[PBEsol+SOC] UHfN2 in P4/mmm, tetragonal: DOS within ~0.4 eV of E_F = 0.958 states/eV per atom, ΔH_mix relative to UN (Fm-3m) and HfN (Fm-3m) = -11.17 meV per atom
[r2SCAN] AlInMnS4 in I-4, tetragonal: AFM–PM transition temperature T_N = 6.1 K, mean-field critical temperature = 13 K, paramagnetic Curie–Weiss temperature = -27 K
[HSE06] CoS2O6F2 in P-3, neutral S interstitial, 33-atom cell, from the pure elements (remark: doubtful: it includes the strain energy of another functional's geometry): E_f = 2.57 eV
[r2SCAN and r2SCAN+rVV10] AgInP2Se6 in P-31c: ion-clamped dielectric constant = 7.87, ε_ionic = 5.05, index of refraction (n) = 2.81, birefringence δ = 0.559, reflectivity below the band gap = 0.225, clamped-ion polarisability = 40.7 Å³ per formula unit
[SevenNet-l3i5 (machine-learned potential)] Ba2OBrI in C2/m, monoclinic: lowest optical phonon frequency at Γ (imaginary shown as negative) = 29.93 cm⁻¹
[r2SCAN] CuBaNa2F8 in P-1, triclinic: magnetization M = 0.00 μ_B/atom
[r2SCAN with spin–orbit coupling] Pd3CrTi4 in P4/mmm, tetragonal: Cr orbital moment for magnetization along the c axis = -0.012 μ_B
[optB88-vdW] C14H20MnN2S10 in P-1: largest on-site spin moment = 4.484 μ_B
[r2SCAN] MgGeS3O12 in R3c, rhombohedral: shear modulus G = 35.8 GPa, Young's modulus = 93.0 GPa, transverse contraction ratio = 0.30, ρ = 2.95 g/cm³, bulk modulus (K) = 66.1 GPa, universal anisotropy = 3.0
[MS2] L21 InPd2Zr: E_f = -0.76 eV/atom
[r2SCAN] IrRhY2Si2 in Pmc2_1, orthorhombic: mean imaginary dielectric constant ε₂ due to interband transitions at wavelengths of 800 to 2500 nm = 25
[HSE06] SnGeAs2 in I-42d, tetragonal: lowest optical phonon frequency at Γ (imaginary shown as negative) = 43.14 cm⁻¹
[r2SCAN] SnNa2Si2O7 in P-1, triclinic: conduction-band effective mass = 0.47 mₑ
[r2SCAN+rVV10] AlGaSr2Se5 in Cmc2_1, orthorhombic: Ga 4s orbital occupancy per atom = 1.0, occupied Ga 4s band center relative to the valence band maximum = -7.11 eV, Ga 4p orbital occupancy per atom = 1.8, Al 3p orbital occupancy per atom = 1.7, Se 4p orbital occupancy per atom = 4.9, occupied Se 4p band center relative to the valence band maximum = -2.02 eV
[r2SCAN] ScY3O6 in Cmc2_1, orthorhombic, at 300 K: median heat-carrier MFP = 39 nm, v_median of heat-carrying phonons = 3.5 km s⁻¹, median relaxation time τ of the heat carriers = 8.5 ps
[HSE06] Ga4InAs2Sb3 in R3m, rhombohedral, +1.5% uniaxial strain along [0001]: E(ε) − E(0) = 2.075 meV per atom, uniaxial stress (tension positive) = 1.594 GPa
[mTASK] Bi2NbCaO8 in Cmmm, orthorhombic, (010) face, 3.6 Å film: WF = 4.41 eV
[r2SCAN+rVV10 shifted to the HSE06 gap] Pu2LiCs3S6 in C2/m, monoclinic: RI (long-wavelength limit) = 2.30, ion-clamped dielectric constant = 5.31, index of refraction at 589 nm = 2.68, optical birefringence (λ → ∞) = 0.266, Δn(589 nm) = 0.694, direct absorption onset at α = 1 μm⁻¹ = 1.92 eV
[r2SCAN+rVV10] TaCl4F in I-4, tetragonal: conduction-band effective mass = 4.00 mₑ
[r2SCAN] Ir5WSc2B2 in P4/mbm, tetragonal: interband contribution to ε_2 at 0.5 eV = 28, interband contribution to ε_2 at 0.75 eV = 14, interband contribution to ε_2 at 1 eV = 17, interband contribution to ε_2 at 1.25 eV = 18, interband contribution to ε_2 at 1.5 eV = 18, interband contribution to ε_2 at 2 eV = 24
[r2SCAN with spin–orbit coupling] Ba3V2Se8 in R-3m (remark: The undoped crystal's own electrons and holes change the coefficient by 10 μV/K or more up to 10¹⁸ per cm³ at 900 K, and the second set's often at heavier doping and lower temperature too. Those values hang on the gap, and on giving electrons and holes the same relaxation time. r2SCAN usually makes a gap too narrow. HSE06 gives these bands a gap of 1.50 eV): thermoelectric power of the undoped crystal at 600 K with density-of-states scattering = 812 uV/K, thermoelectric power of the undoped crystal at 900 K with density-of-states scattering = 538 uV/K
[r2SCAN] Sc8FeAl2 in C2/m: density of states at the Fermi level = 0.72 per eV per atom
[r2SCAN] CeB12H12 in P31c: shortest B–H bond length = 1.20 Å, shortest Ce–H bond length = 2.56 Å
[r2SCAN+U+rVV10] Zn2CuCl6 in C2/c, monoclinic: local magnetic moment on Cu = 0.61 μ_B